Calculated properties

Crystal, Symmetry, System, Functional, Remark, Result
Cd2SiAs4, Pnma, Cd vacancy, r²SCAN with HSE06 band edges, further charges may be stable, (0/1-) acceptor level above the valence band 0.02 eV; (0/1-) acceptor level below the conduction band 0.75 eV; (1-/2-) double acceptor level above the valence band 0.08 eV; (1-/2-) double acceptor level below the conduction band 0.69 eV
α-Al2O3, R-3c, Hf on Al's site next to La on Al's site, PBE0, -, (2+/1+) double donor level above the valence band 0.83 eV; (1+/0) donor level above the valence band 7.02 eV; (0/1-) acceptor level above the valence band 7.76 eV
Al2Sn(BO3)2F2, I41/amd, Sn vacancy (V_Sn), hybrid DFT (HSE06), further charges may be stable, (1-/2-) double acceptor level above the valence band 1.14 eV; (1-/2-) double acceptor level below the conduction band 4.19 eV
Tm4O4(BO3)Cl, P21/c, "O vacancy (V_O), 4e Wyckoff site, (x, y, z) = (0.08, 0.62, 0.59)", hybrid DFT (HSE06), further charges may be stable; 4f levels left out, (2+/1+) double donor level above the valence band 4.01 eV; (2+/1+) double donor level below the conduction band 2.53 eV; (1+/0) donor level above the valence band 4.53 eV; (1+/0) donor level below the conduction band 2.00 eV; (0/1-) acceptor level above the valence band 5.81 eV; (0/1-) acceptor level below the conduction band 0.73 eV
Ba2CaC6O6N6, R-3, O vacancy (V_O), r²SCAN with HSE06 band edges, further charges may be stable, (2+/1+) double donor level above the valence band 0.87 eV; (2+/1+) double donor level below the conduction band 5.16 eV; (1+/0) donor level above the valence band 2.27 eV; (1+/0) donor level below the conduction band 3.76 eV; (0/1-) acceptor level above the valence band 5.30 eV; (0/1-) acceptor level below the conduction band 0.73 eV
chalcopyrite Ga0.5Al0.5N, -, Al vacancy (V_Al), hybrid DFT (HSE06), -, (2-/3-) triple acceptor level above the valence band 2.97 eV; (2-/3-) triple acceptor level below the conduction band 1.26 eV
Ba3Sr3Sb2N2, P63/mmc, Li dopant on a Sr site (Li_Sr), DD-RSH-CAM, -, (2+/1-) transition level above the valence band 0.42 eV; (2+/1-) transition level below the conduction band 1.01 eV
ordered Mg0.5Zn0.5S, P-4m2, Zn-on-S antisite defect (Zn_S), r²SCAN with HSE06 band edges, further charges may be stable, (2+/1+) double donor level above the valence band 2.07 eV; (2+/1+) double donor level below the conduction band 1.74 eV; (1+/0) donor level above the valence band 2.49 eV; (1+/0) donor level below the conduction band 1.31 eV; (0/1-) acceptor level above the valence band 3.24 eV; (0/1-) acceptor level below the conduction band 0.56 eV
SbAs3Se6, P21/m, "N dopant on a Se site (N_Se), 2e Wyckoff site, (x, y, z) = (0.6, 0.25, 0.44)", r²SCAN+rVV10 with HSE06 band edges, -, (0/1-) acceptor level above the valence band 0.00 eV; (0/1-) acceptor level below the conduction band 0.94 eV
In7AlP8, F-43m, "Fe on In's site, site 4a at 0 0 0", r²SCAN+rVV10 with HSE06 band edges, -, (0/1-) acceptor level above the valence band 1.07 eV; (0/1-) acceptor level below the conduction band 0.63 eV
Li8Nb2O9, P-1, "Li vacancy, site 2i at 0.45 0.12 0.26", r²SCAN with HSE06 band edges, -, (0/1-) acceptor level above the valence band 1.46 eV; (0/1-) acceptor level below the conduction band 3.48 eV
BaMgF4, Cmc21, Li dopant on a Mg site (Li_Mg), hybrid DFT (HSE06), -, (0/1-) acceptor level above the valence band 1.35 eV; (0/1-) acceptor level below the conduction band 7.97 eV